Computed values

Y2NF (R-3m, no. 166) by DFT (r2SCAN) (remark: the magnetic order is undecided) -> largest atom-resolved magnetic moment 0.16 μB, magnetic polarization J 0.00 T, absolute DOS spin polarization at EF 0.00 %, energy of the lowest non-ferromagnetic order relative to the ferromagnetic state -1.9 meV per magnetic atom
Sc3ZnGa (Cmcm, no. 63) by DFT (r2SCAN) -> Vzz(Zn) -1.50 ×10²¹ V/m², ηQ(Zn) 0.03, unsigned quadrupole coupling constant (QCC) of Zn 4.43 MHz, Zn NQR frequency ν_NQR (highest line) 1.33 MHz, Vzz(Ga) -0.37 ×10²¹ V/m², ηQ(Ga) 0.28
Tl2Si2O5 (Fm-3m, no. 225) by hybrid DFT (HSE06) -> calculated band gap 3.92 eV
TaNbSe3 (Ama2, no. 40) by r²SCAN+rVV10 -> DOS at the Fermi level (SOC included) 0.23 per eV per atom
YRhGe3 (Pmn21) by DFT (r2SCAN) -> spectral reflectance R(λ) at 450 nm 52 %, spectral reflectance R(λ) at 550 nm 53 %, spectral reflectance R(λ) at 633 nm 54 %, spectral reflectance R(λ) at 650 nm 55 %
monoclinic ZrO2, P_Zr, growth conditions giving the lowest defect formation energy by r²SCAN with HSE06 band edges -> formation energy in the +1 charge state with the Fermi level at the valence band maximum -0.44 eV, formation energy in the 0 charge state with the Fermi level at the valence band maximum 3.19 eV, formation energy in the -1 charge state with the Fermi level at the valence band maximum 5.99 eV
YGeS (P4/nmm, no. 129) by hybrid DFT (HSE06) -> calculated band gap 0.00 eV
ScTaO4 (Pnc2, no. 30), at T = 300 K by DFT (r2SCAN) -> a-axis phonon thermal conductivity κph 9.6 W/(m K), lattice thermal conductivity along the b axis 10 W/(m K), LTC along the c-axis 8.5 W/(m K)
K3AuO3 (P21/c) by DFT (r2SCAN) -> volume 18.4 A^3/atom
SrCa2LaPt (P4/mmm) by DFT (r2SCAN) -> calculated band gap 0.00 eV
Sr2Mg7 (R-3m, no. 166) by DFT (r2SCAN) -> plasma energy ħω_p 3.83 eV, rms Fermi velocity ⟨v_F²⟩^(1/2) 5.37 ×10⁵ m/s, bulk resistivity × electron mean free path 20.2 ×10⁻¹⁶ Ω m², lowest plasma frequency ωp 3.55 eV, maximum plasma frequency 3.96 eV, best-axis ρλ 19.3 ×10⁻¹⁶ Ω m²
Sc2Ir2Ga (Immm, no. 71) by DFT (r2SCAN) -> unsigned quadrupole coupling constant (QCC) of Ga 67.8 MHz, Ga NQR frequency ν_NQR (highest line) 35.9 MHz
B20 FeSi by r²SCAN+rVV10 -> binding energy per atom relative to free atoms 5.17 eV atom⁻¹
Ti3GaC (Cmcm, no. 63) by PBEsol+DMFT at 600 K with a fixed double counting -> magnetic-ion contribution to the states at the poorer edge of the DMFT gap (0 if there is no gap or a wide band sets it) 0.00 %
Th3B2C3 (P2/m, no. 10) by DFT (r2SCAN) -> elastic modulus c46 -0.2 GPa
Hf2Ni2Pd2InAl (P-4m2, no. 115) by DFT (r2SCAN) -> plasma energy ħω_p 4.30 eV, rms Fermi velocity ⟨v_F²⟩^(1/2) 4.37 ×10⁵ m/s, bulk resistivity × electron mean free path 12.0 ×10⁻¹⁶ Ω m², lowest plasma frequency ωp 4.25 eV, maximum plasma frequency 4.32 eV, best-axis ρλ 11.6 ×10⁻¹⁶ Ω m²